Pd2Au2In [C2/m] by r2SCAN meta-GGA -> Fermi-level DOS including spin-orbit effects 0.36 per eV per atom
YCoGa4 [Cmcm] by r2SCAN meta-GGA -> average volume of yttrium atoms by Bader partitioning 15.4 Å³, average volume of cobalt atoms by Bader partitioning 14.4 Å³, average volume of gallium atoms by Bader partitioning 17.6 Å³
In2BP3O12 [P63/m] by r²SCANh -> high-frequency dielectric constant 2.65, wavenumber of the lowest optical phonon at the Γ point 64 cm^-1, highest phonon frequency at Γ with the non-analytical term correction 1466 cm^-1
Cu4AgAu7 [P-1, no. 2] by r2SCAN meta-GGA -> mean net atomic charge of Cu from Bader analysis 0.36 e, mean net atomic charge of Ag from Bader analysis 0.24 e, mean net atomic charge of Au from Bader analysis -0.24 e
LaMgAg2Al2 [P-3m1, no. 164] by r2SCAN meta-GGA -> worst-axis resistivity scaling figure of merit ρ_0 × λ 19.2 ×10⁻¹⁶ Ω m²
BaCoTe2O8 [C2/m, no. 12] by r²SCAN+U -> nearest-neighbour bond length d(Te–O) 1.81 Å, nearest-neighbour bond length d(Co–O) 2.00 Å, nearest-neighbour bond length d(Ba–O) 2.75 Å
Cr2TaHfC4 [P2/m, no. 10] by PBEsol+DMFT (remark: not the ground state) -> largest local d moment surviving at long times in the paramagnet 1.478 μ_B, largest equal-time local magnetic moment of any d shell 2.341 μ_B, quasiparticle mass enhancement 2.883
BaDy2CuO5 [Pnma] by HSE06 hybrid DFT -> high-frequency dielectric constant 4.21
Y3Sb2As [P-3m1, no. 164] by r²SCAN+rVV10 -> G 45.3 GPa, Young modulus 112 GPa, lateral contraction ratio ν 0.24, density ρ 5.84 g/cc, bulk modulus of elasticity 71.0 GPa, universal anisotropy 0.91
La2H4Po [R-3m, no. 166] by HSE06 hybrid DFT -> computed smallest valence-to-conduction band separation at the same k-point 2.43 eV, computed fundamental gap including spin–orbit effects 1.55 eV, computed lowest direct energy gap with spin–orbit effects 1.75 eV
PbGe2Br6 [C2/m, no. 12] by optB86b-vdW -> computed lowest direct bandgap 3.220 eV
SrLaNiRuO6 [Pc, no. 7] by r²SCAN+U -> distance to the convex hull 0.0 meV atom⁻¹, density ρ 6.58 g/cc
Y3VO6 [R-3, no. 148] by r²SCAN+U -> cell volume per atom 13.6 A^3/atom
Cm ScAl3N4 (010) [wurtzite (11-20)] with a R-3m yttrium oxyfluoride (0001) overlayer by r²SCAN+rVV10 with HSE06 band edges -> valence band discontinuity ΔE_v (positive if higher in YOF) -2.38 eV, conduction band discontinuity ΔE_c (positive if higher in YOF) -0.76 eV
DyPSe3S [P-1, no. 2], F replacing Se, 2i site at (0.07, 0.04, 0.73), under the growth conditions most favorable for the defect by r²SCAN+rVV10 with HSE06 band edges -> defect formation energy at the valence band maximum (q = +1) 0.58 eV, defect formation energy at the valence band maximum (q = 0) 1.38 eV, defect formation energy at the valence band maximum (q = -1) 2.56 eV
CaCuN [P4_2/mmc, no. 131], holes by r²SCAN with spin–orbit coupling (remark: The undoped crystal's own electrons and holes change the coefficient by 10 μV/K or more up to 10¹⁹ per cm³ at 600 K and up to 10²⁰ at 900 K, and the second set's often at heavier doping and lower temperature too. Those values, of which some even have their sign reversed, hang on the gap, and on giving electrons and holes the same relaxation time. r2SCAN usually makes a gap too narrow. HSE06 gives these bands a gap of 1.36 eV) -> thermopower at 600 K for a doping level of 1e+18 cm⁻³ -194 uV/K, thermopower at 600 K for a doping level of 1e+19 cm⁻³ 411 uV/K, thermopower at 600 K for a doping level of 1e+20 cm⁻³ 427 uV/K, thermopower at 600 K for a doping level of 1e+21 cm⁻³ 233 uV/K
R-3 zinc hexafluorostannate (01-12)/P4_2/mnm tin dioxide (101) by r²SCAN+rVV10 -> work of separation per unit area 1.49 J/m2, smallest cross-interface atomic separation 1.98 Å, interfacial dipole energy 2.08 eV
Sr4InO5 [I4] by r2SCAN meta-GGA -> cell volume per atom 16.8 A^3/atom
(001)-oriented Si2BAs surface [I-42d, no. 122], outermost layer BAs, subsurface 2 Si, from the bulk band edges by r2SCAN meta-GGA -> E_vac − E_CBM 4.85 eV
Sc2CoNi2 [Immm, no. 71] by r2SCAN meta-GGA -> fractional change in magnetic moment per fractional change in volume 0.95, bulk modulus of elasticity 118 GPa
crystalline hafnium in contact with a-Al2O3, with 2 interfacial O atoms per nm² by r²SCAN with HSE06 band edges (remark: a learned potential made the glass; doubtful) -> p-type Schottky barrier 4.731 eV
Pd6ZnAl5 [Immm, no. 71] by r2SCAN meta-GGA -> C_abs/V of a small sphere in water (400–700 nm) 38 μm²/μm³, C_abs/V of a small sphere in water (700–1350 nm) 0.90 μm²/μm³
La3Hg2 [I4/mmm] by r2SCAN meta-GGA -> imaginary part of the dielectric constant due to interband transitions at 3 eV 7.5, imaginary part of the dielectric constant due to interband transitions at 5 eV 4.1
RbTmMgTe3 [Cmcm] by HSE06 hybrid DFT (remark: 4f levels left out) -> computed smallest valence-to-conduction band separation at the same k-point 2.47 eV, computed fundamental gap including spin–orbit effects 2.12 eV, computed lowest direct energy gap with spin–orbit effects 2.21 eV